{"compound": "CaNi2Al", "space_group": "#194", "method": "r2SCAN, quasi-harmonic to first order", "mean linear thermal expansion coefficient at room temperature from r2SCAN [ppm/K]": 11.82, "thermodynamic Gruneisen parameter γth at room temperature from the r2SCAN meta-GGA": 1.06, "thermal pressure coefficient αK_T at room temperature calculated with r²SCAN [MPa/K]": 2.28, "axial thermal expansivity along a at room temperature from r²SCAN [ppm/K]": 8.2, "r2SCAN b-axis CTE at room temperature [ppm/K]": 8.2, "c-axis CTE at room temperature (r2SCAN) [ppm/K]": 19.0}
{"compound": "ZnCo2O4", "space_group": "#10", "method": "r2SCAN, quasi-harmonic to first order", "mean linear thermal expansion coefficient at room temperature from r2SCAN [ppm/K]": 10.6, "mean linear CTE (300–1000 K, r2SCAN) [ppm/K]": 12.1, "thermodynamic Gruneisen parameter γth at room temperature from the r2SCAN meta-GGA": 1.63, "thermal pressure coefficient αK_T at room temperature calculated with r²SCAN [MPa/K]": 5.13}